First-principles data

Mg4P6N12Te (I-43m) | r²SCAN | unit cell volume: 593.4 Å³ | number of atoms in the cell: 46
Cu2AgPt (P4/mmm) | r²SCAN | unit cell volume: 55.52 Å³ | number of formula units Z: 1
SnSi5 (P2/c) | PET-OMat-S (machine-learned potential) | unit cell volume (12 atoms): 270.7 Å³
Hf4As3P (P-3m1) | r²SCAN | unit cell volume: 153.8 Å³ | number of formula units Z: 1 | volume per atom: 19.23 Å³
Zr2Sc3 (R-3m) | r²SCAN | unit cell volume (hexagonal axes): 361.6 Å³ | number of formula units Z: 3 | volume per atom: 24.11 Å³
YAl2GaN4 (Pmm2) | PET-MAD-S 1.6 (machine-learned potential) | unit cell volume (8 atoms): 98.46 Å³
Y2In2Se (R-3m) | GGA-PBEsol | unit cell volume (hexagonal axes): 371.5 Å³ | number of atoms in the cell: 15
FeMn2Cs3F9 (P63/mmc) | PBE+U | unit cell volume (Z = 2): 524.1 Å³ | volume per atom: 17.47 Å³
Co6GdLaB4 (P6/mmm) | BEEF-vdW | conventional cell volume: 135.9 Å³ | number of formula units Z: 1 | volume per atom: 11.33 Å³
LiBe2BO4 (Pmn21) | r²SCAN | unit cell volume (16 atoms): 111.8 Å³
GaFe5 (P4/mmm) | optPBE-vdW | unit cell volume (6 atoms): 72.30 Å³ | volume per atom: 12.05 Å³
Ag2SiS3 (Imm2) | PET-MAD-S 1.6 (machine-learned potential) | cell volume V (12 atoms): 253.7 Å³